Formula & Space group & Method & Result \\
\hline
tetragonal Ba3Fe2O6 & I4/mmm & r2SCAN+rVV10 & unit cell volume 337.3 Å³; number of formula units Z 2 \\
triclinic PTeS2 & P1 & PET-OMat-S (machine-learned potential) & unit cell volume (8 atoms) 275.0 Å³ \\
MgAl4ZrN6 & Cm & DFT-PBEsol & volume of the conventional unit cell (24 atoms) 275.7 Å³ \\
tetragonal Zr4BiSb & I4mm & DFT-r2SCAN & unit cell volume 279.2 Å³; number of atoms in the cell 12 \\